formula & theory & calculated lower sheet's gap [eV] & calculated upper sheet's gap [eV] \\
\hline
bilayer with ZrSSe on top of MoxW1−xS2 (x = 0.25) & HSE06 with r2SCAN's spin-orbit shift & 2.05 & 1.38 \\
WSTe on phosphorene & HSE06 with r2SCAN's spin-orbit shift & 1.554 & 1.649 \\
bilayer with MoSeS on top of MoxW1−xS2 (x = 0.75) & HSE06 with r2SCAN's spin-orbit shift & 2.064 & 1.938 \\
bilayer with MoSi2N4 on top of HfNI & HSE06 with r2SCAN's spin-orbit shift & 1.367 & 2.396 \\